Computed values

Ta3V3C in Fd-3m by PBEsol, Reuss's bound at 300 K => Reuss-averaged bulk modulus at 300 K (PBEsol) 231.4 GPa